{"compound": "K2ZnTe2", "space_group": "Ibam", "method": "r2SCAN meta-GGA", "magnetic moment [μB/formula unit]": 0.00}
{"compound": "C1 Mo1 Re2", "space_group": "#164", "method": "revTPSS", "magnetic moment [μB/formula unit]": 0.00}
{"compound": "Na2 O4 Ti1 Zn1", "space_group": "#7", "method": "r2SCAN meta-GGA", "magnetic moment [μB/formula unit]": 0.00}
{"compound": "Ni5 Pd1", "space_group": "#164", "method": "MVS", "remark": "another spin order may be lower", "magnetic moment [μB/formula unit]": 4.18}
{"compound": "Li7PaO6", "space_group": "R3", "method": "r2SCAN+rVV10", "magnetic moment [μB/formula unit]": 0.00}
{"compound": "C4 O12 Pb3 Sn1", "space_group": "#160", "method": "r2SCAN meta-GGA", "magnetic moment [μB/formula unit]": 0.00}
{"compound": "La1 P1 Rh1", "space_group": "#194", "method": "DFT (PBEsol)", "magnetic moment [μB/formula unit]": 0.00}
{"compound": "tetragonal zinc orthotitanate", "method": "r2SCAN meta-GGA", "magnetic moment [μB/formula unit]": 0.00}
{"compound": "VMnB2", "space_group": "P21/m", "method": "r2SCAN meta-GGA", "magnetic moment [μB/formula unit]": 0.00}
{"compound": "Ba3MnO4", "space_group": "Pmn21", "method": "r2SCAN+rVV10", "magnetic moment [μB/formula unit]": 0.00}
{"compound": "As3 Np4 P1", "space_group": "#229", "method": "AM05", "remark": "another spin order may be lower", "magnetic moment [μB/formula unit]": 15.32}
{"compound": "B1 Cu9 Sb3 Te12", "space_group": "#146", "method": "r2SCAN meta-GGA", "magnetic moment [μB/formula unit]": 0.00}
{"compound": "Ba3 Ge4 Mn2 O14", "space_group": "#5", "method": "r2SCAN+U", "magnetic moment [μB/formula unit]": 8.00}
{"compound": "Co3V3O8", "space_group": "R-3m", "method": "r2SCAN meta-GGA", "magnetic moment [μB/formula unit]": 0.00}
{"compound": "Li7NbO4F4", "space_group": "Fmm2", "method": "HSE06 hybrid DFT", "magnetic moment [μB/formula unit]": 0.00}
{"compound": "At1 Cl31 Re8 Se8 Te8", "space_group": "#1", "method": "HSE06+D3", "magnetic moment [μB/formula unit]": 0.00}
{"compound": "L10 FeNi", "space_group": "P4/mmm", "method": "DFT (PBE)", "magnetic moment [μB/formula unit]": 3.15}
{"compound": "Ag1 Cd1 In1 P2 S2 Si1", "space_group": "#113", "method": "r2SCAN meta-GGA", "magnetic moment [μB/formula unit]": 0.00}
{"compound": "thallium indium diselenide", "space_group": "#194", "method": "r2SCAN+rVV10", "magnetic moment [μB/formula unit]": 0.00}
{"compound": "Ga1 Hf6 N3", "space_group": "#11", "method": "r2SCAN meta-GGA", "magnetic moment [μB/formula unit]": 0.00}
{"compound": "LiCa3VO5", "space_group": "C2", "method": "r2SCAN+U", "remark": "the magnetic order is undecided", "magnetic moment [μB/formula unit]": 2.0}
{"compound": "Ni16 Si7 W6", "space_group": "#225", "method": "r2SCAN meta-GGA", "magnetic moment [μB/formula unit]": 0.00}
{"compound": "Ba5 Bi1 Ga5", "space_group": "#187", "method": "r2SCAN meta-GGA", "magnetic moment [μB/formula unit]": 0.00}
{"compound": "La1 Mn1 O6 Sb1", "space_group": "#149", "method": "r2SCAN meta-GGA", "magnetic moment [μB/formula unit]": 0.00}
{"compound": "Fe4 Ru2 Sb3 Sc2 Zr1", "space_group": "#139", "method": "DFT (PBEsol)", "magnetic moment [μB/formula unit]": 0.00}
{"compound": "Ca1 Li2 S4 Sn1", "space_group": "#121", "method": "r2SCAN meta-GGA", "magnetic moment [μB/formula unit]": 0.00}
{"compound": "Li3NiUO5", "space_group": "Cm", "method": "r2SCAN meta-GGA", "magnetic moment [μB/formula unit]": 0.00}
{"compound": "Li2 O8 Ti3 V1", "space_group": "#186", "method": "PBE+U", "magnetic moment [μB/formula unit]": 0.00}
{"compound": "Au1 Mg1 Y4", "space_group": "#216", "method": "r2SCAN meta-GGA", "magnetic moment [μB/formula unit]": 0.37}
{"compound": "O7 Sn1 Ti1 W1", "space_group": "#14", "method": "r2SCAN+rVV10", "magnetic moment [μB/formula unit]": 0.00}
{"compound": "Cu2 O5 Re1", "space_group": "#2", "method": "r2SCAN meta-GGA", "remark": "the magnetic order is undecided", "magnetic moment [μB/formula unit]": 1.00}
{"compound": "Be12 Cl1 Na1 S12", "space_group": "#146", "method": "r2SCAN meta-GGA", "magnetic moment [μB/formula unit]": 0.00}